DFT results

* ScAgAuAl (#216): r2SCAN minimum Ag–Al interatomic distance 2.83 Å, minimum Sc–Ag interatomic distance 2.83 Å, minimum Sc–Au interatomic distance 2.83 Å